Computed values

r2SCAN gives ZnMo2O7 (P21) a formation energy of -1.97 eV/atom.

r²SCAN0 predicts that K3Nb2AsSe11 (Cc, monoclinic) has a formation energy of -0.91 eV/atom.

r²SCAN+rVV10 predicts that LiMnUSe4 (Imma, orthorhombic) has a formation energy of -1.22 eV/atom.

r2SCAN predicts that Fe5PtPdNi (Amm2) (remark: doubtful: it includes the strain energy of another functional's geometry) has a formation energy of -0.10 eV/atom.

r2SCAN predicts that Zr6MnBi2 (P-62m, hexagonal) has a formation energy of -0.34 eV/atom.

r2SCAN predicts that Ca4NiCu (C2/c, monoclinic) has a formation energy of 0.00 eV/atom.

rev-vdW-DF2 gives Ni5AsTeSe (Cmcm, orthorhombic) a formation energy of -0.22 eV/atom.

r2SCAN predicts that lutetium orthoaluminate (Imma, orthorhombic) has a formation energy of -3.56 eV/atom.